With AM05, we obtain for ZnIr2Ge (No. 225) a density of states within about 0.2 eV of the Fermi energy of 0.412 states/eV per atom and a mean Fermi speed of 3.468 10⁵ m/s. With r2SCAN+rVV10, we obtain for a Fe(100) (Im-3m)/Ba2ZnN2(001) (I4/mmm) stack (remark: this method failed a lab check: work of separation) an ideal work of separation of 1.52 J/m^2. Calculations on ScFeIr (No. 74) with DFT-r2SCAN yield a saturation magnetic polarisation Js of 0.63 T and a P(EF) of -10 %. Calculations on LaCu2In3 (No. 191) with DFT-r2SCAN yield a bulk modulus B of 78 GPa. With DFT-r2SCAN, we obtain for KBa4Np3O12 (Im-3m) a net spin moment of 0.00 Bohr magnetons per atom. With DFT-r2SCAN, we obtain for AgAu6Al2 (No. 38) a ρλ product along the least favorable axis of 17.1 ×10⁻¹⁶ Ω m². Calculations on A-site-ordered perovskite LaCu3Cr4O12 with r2SCAN+U yield a n(Cr 3d) per atom summed over filled states of 4.0, a chromium 3d band centre (filled states only, valence band top at zero) of -2.61 eV, a n(O 2p) per atom summed over filled states of 4.9 and an oxygen 2p band centre (filled states only, valence band top at zero) of -3.65 eV. With r2SCAN with spin–orbit coupling, we obtain for Mn2Pd9As (No. 123) a magnetic anisotropy constant K of -0.16 MJ/m³, a MAE of -0.088 meV per magnetic atom and a μ₀M_spin of 0.64 T. Calculations on La3Pd3In2Sn (No. 38) with DFT-r2SCAN yield a La 5d partial density of states at the Fermi level per eV per La atom of 0.80, a La 4f partial density of states at the Fermi level per eV per La atom of 0.11, a Pd 4d partial density of states at the Fermi level per eV per Pd atom of 0.17, an In 5s partial density of states at the Fermi level per eV per In atom of 0.036, an In 5p partial density of states at the Fermi level per eV per In atom of 0.73 and a Sn 5s partial density of states at the Fermi level per eV per Sn atom of 0.025. Calculations on Ba3CdRe2O9 (No. 164) with DFT-HSE06 yield a calculated smallest direct gap of 1.27 eV. With DFT-r2SCAN, we obtain for the monoclinic Ta6S (001) surface (TaS-terminated, with Ta beneath) an outward displacement of the outermost Ta atoms relative to the slab centre of -0.27 Å and an outward displacement of the outermost S atoms relative to the slab centre of 0.12 Å. Calculations on Ca5GaAl2 (No. 140) with DFT-r2SCAN yield an E_form of -0.26 eV per atom.